First-principles data

Compound, Symmetry, Method, Other spins edge below the valence band top [eV], Other spins edge above the conduction band bottom [eV]
Fe3F8·2H2O, P-1, r2SCAN+U, 1.56, 0.01
PtVSe4, Cm, r2SCAN+rVV10, 0.12, 0.07
CsAgV2Cl8, P-3, r2SCAN+U+rVV10, 0.69, 0.83
Ni2CoTi3(PO4)6, P1, r2SCAN+U, 0.82, 0.00
K2F3, Imma, r2SCAN meta-GGA, 0.00, 5.50
C16H32CoN6O14, P-1, r2SCAN+rVV10, 0.46, 0.49
Cs2MnAuBr6, I4/mmm, r2SCAN+U+rVV10, 0.02, 1.49
LiEu3SiO4Cl3, Pmna, r2SCAN meta-GGA, 4.46, 0.39
Rb3LaCe2S6, C2/m, r2SCAN+rVV10, 2.07, 0.10
Ca2EuSbO6, Pc, r2SCAN meta-GGA, 0.26, 3.81
Gd(SH)2Cl, P21/m, r2SCAN+rVV10, 0.01, 0.09
KYb2F7, Cmmm, r2SCAN meta-GGA, 1.01, 4.58
Li2UF6, P-31m, r2SCAN+U, 3.67, 0.68
RbPuF5, P-1, r2SCAN+U, 1.29, 0.96
Cs2IrBr2F4, I4/mmm, r2SCAN+rVV10, 0.19, 1.30
CsMnP4O12, P21, r2SCAN+U, 0.63, 2.06
Cs3Mn3V4O16, P-1, r2SCAN+U, 1.49, 1.23
CuCrV4O12, C2, r2SCAN+U, 0.11, 0.06
Ba2YUO6, I4/m, r2SCAN+U, 1.32, 0.14
Ba3CaIrO6, R-3c, r2SCAN meta-GGA, 0.15, 2.33
CoCr3(PO4)4, Pm, r2SCAN+U, 0.89, 2.83
Bi2CoMnO6, C2/c, r2SCAN+U, 0.06, 1.14
CaCu3Ga2Ru2O12, C2/m, r2SCAN+U, 0.18, 0.67
Na2Mn2Fe(PO4)3, C2, r2SCAN+U, 1.71, 3.10
rutile VO2, P42/mnm, r2SCAN+U, 0.85, 0.92
YCrF7, P21/c, r2SCAN+U, 1.25, 1.51
fresnoite-type K2V3O8, -, r2SCAN+U, 2.09, 0.06
ZnV3O8, Iba2, r2SCAN+U, 1.36, 0.10
CsYCoCl6, C2, r2SCAN+U+rVV10, 0.07, 1.60
Rb2U3TcO12, R-3m, r2SCAN meta-GGA, 1.22, 0.04
NaAgPuS3, P21/m, r2SCAN meta-GGA, 0.28, 1.34
Mn2O3, Pbca, r2SCAN+U, 2.40, 2.16